Computed values

r2SCAN predicts that ScZr2FeCu2Al3 (Amm2, no. 38) has a net magnetization of 0.0 μB per atom. r2SCAN+U predicts that Cu6CoF12 (P-1, no. 2) has a C11 of 100 GPa, a C12 of 58.0 GPa, a C13 of 66.6 GPa, a C22 of 96.1 GPa, a C23 of 66.4 GPa and a C33 of 155 GPa. r2SCAN predicts that FeCoP (Pnma) has a plasma frequency ωp of 2.27 eV, an rms Fermi velocity ⟨v_F²⟩^(1/2) of 2.94 ×10⁵ m/s, a λ × ρ0 of 33.0 ×10⁻¹⁶ Ω m², a lowest Drude plasma frequency of 2.17 eV, a maximum plasma energy ħω_p of 2.33 eV and a resistivity scaling figure of merit ρλ for the best axis of 25.1 ×10⁻¹⁶ Ω m². r2SCAN predicts that Be2Sn2As3P (C2) has a first-order pressure coefficient of the electronic gap of -19.8 meV/GPa, a theoretical band gap volume deformation potential of 1.40 eV, a theoretical logarithmic volume derivative of the minimum direct bandgap of 1.78 eV and a hydrostatic bulk modulus of 70.6 GPa.